Simulation summary

KMgSbBr2Cl4 (C2) | PET-OMat-S (machine-learned potential) | unit-cell volume: 586.5 Å³ | number of atoms in the cell: 18 | volume per atom: 32.58 Å³
TaMoCo6 (P4/mmm) | EAM (force field) | unit cell volume (Z = 1): 98.12 Å³
Ag2GaBSe3S (P1) | r2SCAN meta-GGA | unit cell volume (8 atoms): 168.1 Å³ | volume per atom: 21.01 Å³
Ag2BiAuCl6 (P1) | r2SCAN+rVV10 | unit cell volume (Z = 1): 266.3 Å³
WCrSi4 (Cmmm) | PET-OMAD-S (machine-learned potential) | conventional cell volume: 151.3 Å³ | number of formula units Z: 2
Cs2Li2ZrSe4 (C222) | DFT-LDA | volume of the unit cell: 523.5 Å³ | number of atoms in the cell: 18
Cu6V2S4TeSe3 (Cm) | PET-MAD-S 1.6 (machine-learned potential) | volume of the conventional unit cell: 679.0 Å³ | number of formula units Z: 2
Na2HgFeF7 (Ima2) | PBE+U | unit cell volume: 680.2 Å³ | number of atoms in the cell: 44 | volume per atom: 15.46 Å³
ordered LiCl0.5I0.5 (P3m1) | PET-MAD-S 1.6 (machine-learned potential) | cell volume: 104.8 Å³ | number of atoms in the cell: 4
L10 AgPd (P4/mmm) | DFT (PBEsol) | unit-cell volume (Z = 1): 30.99 Å³
ordered Hf0.5Zr0.5Br2 (P-6m2) | r2SCAN+rVV10 | unit cell volume: 146.7 Å³ | number of atoms in the cell: 6 | volume per atom: 24.45 Å³
Zn7S6Te (Imm2) | r2SCAN+D3(BJ)-ATM | unit cell volume: 572.8 Å³ | number of atoms in the cell: 28